Calculated properties

Formula; Space group; Functional; Remark; Result
GeSi3; P2/m; r²SCAN; -; "cell volume V 165.8 Å³; number of formula units Z 2"
KGa(CO₃)₂; R3̄; r²SCAN; -; "unit cell volume (hexagonal axes) 356.1 Å³; number of formula units Z 3"
InGaSSe; P3m1; PBE+D4; -; "cell volume V 200.9 Å³; number of atoms in the cell 8"
NaAgPtF₆; P3̄1c; r²SCAN; -; "unit cell volume 264.1 Å³; number of formula units Z 2; volume per atom 14.67 Å³"
Th2N2S; P-3m1; HSE; -; volume of the unit cell (5 atoms) 96.00 Å³
ScIr₆Si₄; P6̄m2; r²SCAN; -; "conventional cell volume 158.3 Å³; number of atoms in the cell 11; volume per atom 14.39 Å³"
Mg₄TaNbN₆; C2; vdW-DF3-opt1; -; "unit cell volume 293.2 Å³; number of formula units Z 2"
Na₄AuCl₃; Pm3̄m; AM05; -; "unit cell volume 198.4 Å³; number of atoms in the cell 8"
KBrF₂; P6₃/mmc; HSE; -; "unit cell volume 197.0 Å³; number of atoms in the cell 8; volume per atom 24.63 Å³"
CuInGeS₄; I4̄; CHGNet 0.3.0 (machine-learned potential); -; cell volume V (Z = 2) 321.3 Å³
AuAlSe₂; I4̄2d; AM05; -; unit-cell volume (Z = 4) 391.1 Å³
TmIn3; Pm-3m; vdW-DF3-opt2; -; unit cell volume (Z = 1) 95.48 Å³
Fe3Co3PdPt2Ni3; Pm; EAM (force field); -; "unit cell volume 142.5 Å³; number of atoms in the cell 12"
CN₂S₂Cl₂; Fmm2; r2SCAN+D4; -; "cell volume 604.8 Å³; number of formula units Z 4"
BiSbTe₃; R3m; r2SCAN+rVV10; -; "unit cell volume (hexagonal axes) 509.3 Å³; number of atoms in the cell 15"
MnBr; R3̄m; r2SCAN+U+rVV10; -; "unit cell volume (hexagonal axes) 297.8 Å³; number of atoms in the cell 12"
CoPSe; P2₁3; HSE; -; "volume of the conventional unit cell 172.1 Å³; number of formula units Z 4"
NaAu₂; Fd3̄m; GGA-PBE; doubtful; unit-cell volume (24 atoms) 499.8 Å³
Ti₄C₃Si; Pmm2; HISS+SOC; -; "unit cell volume 96.78 Å³; number of formula units Z 1"
CrGaV₂O₈; C2/m; HSE; -; "unit cell volume 277.0 Å³; number of atoms in the cell 24; volume per atom 11.54 Å³"
Zr₄CuN₂; Cmcm; r²SCAN; -; "unit-cell volume 428.4 Å³; number of formula units Z 4"
BaWAs₃; C2/m; GGA-PBEsol; -; "conventional cell volume 557.8 Å³; number of formula units Z 4"
KAsS₃; P2₁; r2SCAN+rVV10; -; "unit cell volume 259.9 Å³; number of atoms in the cell 10"
Ag₃Ge; Pm3̄m; WC; -; "volume of the unit cell 67.62 Å³; number of formula units Z 1"
TiGeSi; C2/c; GGA-PBE; -; volume of the unit cell (Z = 4) 181.8 Å³
AgAlCr₄Te₈; F4̄3m; GGA-PBEsol; -; "unit-cell volume (56 atoms) 1447 Å³; volume per atom 25.84 Å³"
SrZn₂AsP; P3m1; r²SCAN; -; "cell volume 107.0 Å³; number of formula units Z 1"
RuRhAl₂; Fm3̄m; r²SCAN; -; unit cell volume (16 atoms) 210.7 Å³
Ba₂MnCmO₆; Fm3̄m; r2SCAN+U; -; volume of the unit cell (40 atoms) 568.0 Å³
MgSnN₂; R3̄m; GGA-PBEsol; -; "unit-cell volume (hexagonal axes) 134.6 Å³; number of formula units Z 3"
β1-Cu3Al; Fm-3m; LDA; -; "volume of the conventional unit cell 185.4 Å³; number of atoms in the cell 16; volume per atom 11.59 Å³"
Ti₆C; P3̄1m; HSE; -; "cell volume V (7 atoms) 109.4 Å³; volume per atom 15.63 Å³"